Compound, Symmetry, Theory, Remark, Result
Zr6PtSn2, P-62m, r²SCAN, -, volume of the unit cell 199.3 Å³; number of atoms in the cell 9
Ga4Cu9Ca, I4/mcm, r²SCAN, -, cell volume 789.6 Å³; number of formula units Z 4
Ni5Co5Fe2, P4/mmm, r²SCAN, -, unit cell volume 130.2 Å³; number of formula units Z 1; volume per atom 10.85 Å³
Ag2Pd6ZrHf3, I4mm, r²SCAN, -, volume of the unit cell 414.9 Å³; number of formula units Z 2
Ca2Sb, I4/mmm, PET-MAD-S 1.6 (machine-learned potential), -, unit cell volume 375.9 Å³; number of formula units Z 4; volume per atom 31.33 Å³
ZnBa2NAs, P21/m, PBEsol+D3(BJ), -, conventional cell volume (Z = 2) 244.0 Å³
In2AsP, P-4m2, HSE06, -, conventional cell volume (4 atoms) 108.2 Å³; volume per atom 27.05 Å³
Sc4Pd3Pt2, C2/m, r²SCAN, -, unit cell volume 311.9 Å³; number of atoms in the cell 18; volume per atom 17.33 Å³
C15H11NO, P-1, r²SCAN+rVV10, -, volume of the conventional unit cell (56 atoms) 510.7 Å³
ilmenite-type zinc metatitanate, R-3, PBE, -, "cell volume (hexagonal axes, 30 atoms) 320.4 Å³"
BaNpO3, Pm-3m, r²SCAN, -, volume of the conventional unit cell (Z = 1) 87.15 Å³; volume per atom 17.43 Å³
ZnMn, Pm-3m, PBEsol, -, cell volume 25.31 Å³; number of formula units Z 1; volume per atom 12.66 Å³
B2PSb, P-4m2, PET-OMat-S (machine-learned potential), -, cell volume (Z = 1) 59.21 Å³
TiNiCu, I4mm, MACE-MPA-0 (machine-learned potential), -, unit cell volume (6 atoms) 78.72 Å³
Pt3CrAs2, Ibam, PBEsol, not the ground state, unit cell volume (24 atoms) 372.6 Å³
ThO2, Fm-3m, r²SCAN, -, unit cell volume (Z = 4) 175.9 Å³
Tl2BiAsSnS6, P3, r²SCAN, -, unit cell volume (Z = 1) 298.9 Å³
LaB3C3, Pm-3n, r²SCAN, -, unit-cell volume (14 atoms) 118.6 Å³; volume per atom 8.470 Å³
SnScH5, Immm, PET-MAD-S 1.6 (machine-learned potential), -, cell volume V (Z = 2) 180.0 Å³; volume per atom 12.86 Å³
alpha-Zr, P63/mmc, EAM (force field), -, cell volume (2 atoms) 46.81 Å³; volume per atom 23.40 Å³
IrSbTe, Pmn21, r²SCAN+rVV10, -, unit cell volume 137.8 Å³; number of formula units Z 2
PdRhYLa, F-43m, r²SCAN, -, cell volume V (Z = 4) 356.2 Å³
Na2BrF, P4/mmm, PET-MAD-S 1.6 (machine-learned potential), -, unit cell volume 82.18 Å³; number of formula units Z 1
BaSr2S3, C2/c, HSE06, -, volume of the conventional unit cell 703.4 Å³; number of formula units Z 4